Q: What does DFT (r2SCAN) give for Pd5Pt2Ga3 (C2/m)?
A: The DOS(E_F) (with SOC) is 0.29 per eV per atom.

Q: What does r2SCAN with HSE06 band edges give for Be on B's site in KZn2(BO3)Cl2 (R32) (in the growth that favours it most) (remark: further charges may be stable)?
A: The formation energy with the Fermi level at midgap is 1.50 eV.

Q: What does DFT (r2SCAN) give for the (101) face of orthorhombic calcium orthogermanate (Ca2GeO4) (Pbca)?
A: The surface energy per unit area is 1.30 J m⁻².

Task: estimate the DFT (r2SCAN) result for hexagonal HfZrCSe (P63mc).
Answer: absolute value of the nuclear quadrupole coupling constant of zirconium 7.18 MHz, highest Zr NQR frequency 2.16 MHz, electric field gradient V_zz at C 0.28 ×10²¹ V/m², quadrupole asymmetry parameter for carbon 0.00, electric field gradient V_zz at Se 7.98 ×10²¹ V/m² and quadrupole asymmetry parameter for selenium 0.00

Q: What does PET-MAD-S 1.6 (machine-learned potential) give for cubic Sc6Ga2N (Fm-3m)?
A: The heat of formation is -0.88 eV atom⁻¹.

Q: What does DFT (r2SCAN) give for the (10-2) surface of MnFe6Al3 (P21/m)?
A: The surface energy per unit area is 1.82 J m⁻².

Task: estimate the r2SCAN+U result for triclinic MgMn8Si10O30 (P1).
Answer: conduction-band effective mass 15.00 m₀

Q: What does DFT (r2SCAN) give for PtAuGa4 (P4/mmm)?
A: The real part of the dielectric function at 633 nm is -12 and the absorptive part ε_2 of the complex permittivity for 633 nm light is 9.8.